Computed values

| formula | space group | system | functional | remark | result |
|---|---|---|---|---|---|
| BeAl$_2$SiN$_4$ | I$\bar{4}$2m | Al antisite on the Be site | DD-RSH-CAM | - | ε(+/0) − E$_v$ 5.59 eV; E$_c$ − ε(+/0) 0.07 eV |
| ε-Bi$_2$O$_3$ | - | Pb on the Bi site | DD-RSH-CAM | - | ε(+/-) − E$_v$ 1.35 eV; E$_c$ − ε(+/-) 2.60 eV |
| Mg$_3$MoN$_4$ (magnesium molybdenum nitride) | Pmn2$_1$ | interstitial Mo | r2SCAN with HSE06 band edges | further charges may be stable | ε(2+/+) − E$_v$ 2.58 eV; E$_c$ − ε(2+/+) 1.68 eV; ε(+/0) − E$_v$ 3.21 eV; E$_c$ − ε(+/0) 1.04 eV |
| ZnTe | F-43m | N on Te's site | r2SCAN+rVV10 with HSE06 band edges | - | ε(0/-) − E$_v$ 0.08 eV; E$_c$ − ε(0/-) 2.24 eV |
| BaIn$_2$O$_4$ (barium indium oxide) | P2$_1$/m | H in an interstitial position | DD-RSH-CAM | - | ε(+/-) − E$_v$ 4.59 eV; E$_c$ − ε(+/-) 0.44 eV |
| cubic GaN | - | N antisite on the Ga site | DD-RSH-CAM | - | ε(0/-) − E$_v$ 2.51 eV; E$_c$ − ε(0/-) 0.91 eV |
| CdSbS$_2$Cl | Pnma | O on the Cl site | r2SCAN with HSE06 band edges | further charges may be stable | ε(3+/-) − E$_v$ 0.53 eV; E$_c$ − ε(3+/-) 1.88 eV |
| V$_2$O$_3$(SeO$_3$)$_2$ | P2$_1$/c | Pm on the vanadium site, Wyck. 4e, frac. coords [0.39, 0.13, 0.63] | HSE06 | 4f levels left out | ε(+/0) − E$_v$ 1.20 eV; E$_c$ − ε(+/0) 2.10 eV; ε(0/2-) − E$_v$ 2.07 eV; E$_c$ − ε(0/2-) 1.23 eV |